Computed values

Within r2SCAN+rVV10, (HfO2)0.94(SiO2)0.06 glass (remark: a learned potential made the glass) is found to have a volumetric mass density of 8.939 g/cm3, an elastic modulus (E) of 131.929 GPa, an average cation CN of 6.172, an average bond length of 2.082 Å and a formation energy per atom (E_form) of -3.665 eV per atom. Within DFT-r2SCAN, Pt3Ti2Mg in P4/mmm, no. 123 is found to have a ρ_calc of 12.70 g/cm3, an average nearest-neighbor distance of 2.744 Å, a unit-cell parameter a of 2.857 Å, a unit-cell parameter c of 11.30 Å and a mean Pt-site bond distance (CN = 12) of 2.794 Å. amorphous Nb60Ti19Hf13Zr8 oxide was studied in r2SCAN+rVV10 (remark: a learned potential made the glass), where its volumetric mass density equals 5.048 g/cm3, its elastic modulus (E) equals 96.133 GPa, its average cation CN equals 5.822, its average bond length equals 1.991 Å and its formation energy per atom (E_form) equals -3.089 eV per atom. Within r2SCAN+rVV10, Zn3Co2Sb4 in P-1, no. 2 is found to have a ρ_calc of 8.15 g/cm3, a ΔE vs. competing phases of 85 meV atom⁻¹, a cohesive energy E_c of 2.95 eV per atom and a DOS at the Fermi level of 0.22 per eV per atom. α-Ta5Si3 was studied in DFT-r2SCAN, where its ρ_calc equals 13.02 g/cm3, its ΔE vs. competing phases equals -61 meV atom⁻¹, its cohesive energy E_c equals 7.35 eV per atom and its DOS at the Fermi level equals 0.33 per eV per atom. Measurements on Ta5Si3 (I4/mcm) find a density of 13.06 g/cm³ (X-ray). Co6N in P-31m, no. 162 was studied in DFT-r2SCAN, where its ρ_calc equals 8.496 g/cm3, its average nearest-neighbor distance equals 1.895 Å, its unit-cell parameter a equals 4.459 Å, its unit-cell parameter c equals 4.173 Å and its average distance from the Co site to the atoms in its nearest-neighbour shell equals 1.895 Å. Zr62B38 glass was studied in DFT-r2SCAN (remark: a learned potential made the glass), where its density d equals 6.08 g/cm3. Within DFT-r2SCAN, Al3CoTi2 in P63/mmc, no. 194 is found to have a ρ_calc of 4.428 g/cm3, an average nearest-neighbor distance of 2.592 Å, a unit-cell parameter a of 5.094 Å, a unit-cell parameter c of 7.863 Å and a mean Co-site bond distance (CN = 6) of 2.454 Å. Within r2SCAN+rVV10, Ba4ZnBi8 in Pmm2 is found to have a ρ_calc of 8.36 g/cm3. InZnAg3 in P21/m, no. 11 was studied in DFT-r2SCAN, where its ρ_calc equals 9.48 g/cm3, its ΔE vs. competing phases equals 21 meV atom⁻¹, its cohesive energy E_c equals 2.52 eV per atom and its DOS at the Fermi level equals 0.25 per eV per atom. Within DFT-r2SCAN, ScHfAs in Pmm2, no. 25 is found to have a ρ_calc of 8.548 g/cm3, an average nearest-neighbor distance of 2.767 Å, a Sc–neighbour distance averaged over the 5 closest atoms of 2.816 Å and a Hf–neighbour distance averaged over the 5 closest atoms of 2.815 Å. Al6BeLi4SiO8N4 in Pmn21, no. 31 was studied in r2SCAN+rVV10, where its ρ_calc equals 2.92 g/cm3, its ΔE vs. competing phases equals 62 meV atom⁻¹ and its cohesive energy E_c equals 5.79 eV per atom. TlAgCd2Se4 in Pmn21 was studied in r2SCAN+rVV10, where its ρ_calc equals 6.20 g/cm3, its ΔE vs. competing phases equals 23 meV atom⁻¹ and its cohesive energy E_c equals 2.83 eV per atom. Within DFT-r2SCAN, Mo4Co3NiGe4 in Pm is found to have a ρ_calc of 9.503 g/cm3, an average nearest-neighbor distance of 2.400 Å, a unit-cell parameter a of 6.094 Å, a b lattice parameter of 3.708 Å, a unit-cell parameter c of 7.037 Å and a lattice parameter β (conventional cell) of 90.50 °. Within DFT-r2SCAN, Ba2CN2Cl2 in C2/m, no. 12 is found to have a ρ_calc of 3.67 g/cm3, a ΔE vs. competing phases of -28 meV atom⁻¹ and a cohesive energy E_c of 5.24 eV per atom. Within DFT-r2SCAN, V2AsSe in P-6m2, no. 187 is found to have a ρ_calc of 6.05 g/cm3, a ΔE vs. competing phases of 64 meV atom⁻¹ and a cohesive energy E_c of 4.48 eV per atom. Within DFT-r2SCAN, Fe59Mo13B28 glass (remark: a learned potential made the glass) is found to have a density d of 7.62 g/cm3. Within DFT-r2SCAN, Hf3Co6AlIn2 in Immm is found to have a ρ_calc of 10.95 g/cm3, an average nearest-neighbor distance of 2.608 Å, a unit-cell parameter a of 4.339 Å, a b lattice parameter of 6.148 Å, a unit-cell parameter c of 13.03 Å and an Al–neighbour distance averaged over the 8 closest atoms of 2.593 Å. Within DFT-r2SCAN, CrSr2O5 in C2/m, no. 12 (remark: elastically unstable) is found to have a ρ_calc of 3.95 g/cm3. Within DFT-r2SCAN, B2Sc3N5 in R3m, no. 160 is found to have a ρ_calc of 3.402 g/cm3, an average nearest-neighbor distance of 1.779 Å, a unit-cell parameter a of 3.137 Å, a unit-cell parameter c of 38.92 Å and a mean B-site bond distance (CN = 4) of 1.790 Å. NiHg2K2Br8 in P-1, no. 2 was studied in r2SCAN+U+rVV10, where its ρ_calc equals 5.03 g/cm3. Within DFT-r2SCAN, Ru2LaSiP in I4mm, no. 107 is found to have a ρ_calc of 7.614 g/cm3, an average nearest-neighbor distance of 2.526 Å, a unit-cell parameter a of 4.149 Å, a unit-cell parameter c of 10.14 Å and a mean La-site bond distance (CN = 22) of 3.462 Å. melt-quenched amorphous Si–B–O–N (22.7 at.% Si, 15.8 at.% B, 46.1 at.% O and 15.4 at.% N) was studied in r2SCAN+rVV10 (remark: a learned potential made the glass), where its volumetric mass density equals 2.292 g/cm3, its elastic modulus (E) equals 77.737 GPa, its average cation CN equals 3.573, its average bond length equals 1.569 Å and its formation energy per atom (E_form) equals -2.267 eV per atom. Ge31Sb11S58 glass was studied in r2SCAN+rVV10 (remark: a learned potential made the glass), where its volumetric mass density equals 3.477 g/cm3, its elastic modulus (E) equals 24.087 GPa, its CN_avg equals 2.727, its average bond length equals 2.333 Å and its formation energy per atom (E_form) equals -0.225 eV per atom. Within r2SCAN+U, Ni2YF7 in Pnma, no. 62 is found to have a ρ_calc of 4.78 g/cm3 and a ΔE vs. competing phases of 42 meV atom⁻¹. KNaLaNbO5 in P4/nmm was studied in DFT-r2SCAN, where its ρ_calc equals 4.47 g/cm3, its ΔE vs. competing phases equals -23 meV atom⁻¹ and its cohesive energy E_c equals 5.87 eV per atom. SmS2 in P4/nmm, no. 129 was studied in rVV10, where its ρ_calc equals 5.525 g/cm3, its average nearest-neighbor distance equals 2.840 Å, its unit-cell parameter a equals 3.941 Å, its unit-cell parameter c equals 8.298 Å and its shortest distance between samarium and a neighbouring atom equals 2.866 Å. As measured, SmS2 (cubic) has a density of 5.66 g/cm³. AlGa2LaN4 in P3121, no. 152 was studied in DFT-r2SCAN, where its ρ_calc equals 5.88 g/cm3, its ΔE vs. competing phases equals 96 meV atom⁻¹ and its cohesive energy E_c equals 5.08 eV per atom. Within DFT-r2SCAN, stannite HgCu2GeS4 is found to have a ρ_calc of 5.52 g/cm3, a ΔE vs. competing phases of -1 meV atom⁻¹ and a cohesive energy E_c of 3.37 eV per atom. Experiment gives HgCu2GeS4 (I-42m) a density of 5.5339 g/cm³ (tetragonal, low-temperature modification, X-ray density). Within DFT-r2SCAN, RuLa2Ba4SbO12 in C2/m, no. 12 is found to have a ρ_calc of 6.48 g/cm3. Sc2LaSrO5F in Cmc21, no. 36 was studied in DFT-r2SCAN, where its ρ_calc equals 5.12 g/cm3, its ΔE vs. competing phases equals 49 meV atom⁻¹ and its cohesive energy E_c equals 6.67 eV per atom. Within DFT-r2SCAN, full-Heusler VCo2Si is found to have a ρ_calc of 7.33 g/cm3, a ΔE vs. competing phases of -59 meV atom⁻¹, a cohesive energy E_c of 5.16 eV per atom and a DOS at the Fermi level of 0.67 per eV per atom.